DFT results

[r2SCAN] Ta3O8 [Pmma]: modulus of rigidity (G) = 79.3 GPa, Young's modulus = 209 GPa, ν = 0.32, mass density = 7.54 g/cm^3, bulk modulus = 189 GPa
[r2SCAN] CaGeN [P4/nmm, No. 129]: modulus of rigidity (G) = 56.7 GPa, Young's modulus = 140 GPa, ν = 0.24, mass density = 4.42 g/cm^3, bulk modulus = 85.7 GPa, universal elastic anisotropy (AU) = 0.77
[r²SCAN+rVV10] P63/mmc Ti2InN(0001) on Fm-3m Au(111): interfacial work of separation = 4.24 J/m², shortest nearest-neighbour distance across the interface = 2.60 angstrom, CPD = -0.41 eV
[r2SCAN] CoSr2N2 [C2/m, No. 12]: me* = 1.30 m_e
[r2SCAN] AgPdScY [P4mm, No. 99]: Re(ε) at 633 nm = -4.5, imaginary permittivity ε″ at 633 nm = 8.4
[r²SCAN+rVV10] Fm-3m Al(100) on C2/m Nb2Se(001), fit 2: interfacial work of separation = 1.40 J/m², shortest nearest-neighbour distance across the interface = 2.75 angstrom, CPD = 0.736 eV
[rev-vdW-DF2] L10 RhV, (101) slab, 10.8 Å film (remark: doubtful: it includes the strain energy of another functional's geometry): surface formation energy = 2.52 J/m²
[r2SCAN] InRhTeO6 [P-31c]: in-plane (ab) electron effective mass = 0.41 m_e, c-axis electron effective mass = 0.34 m_e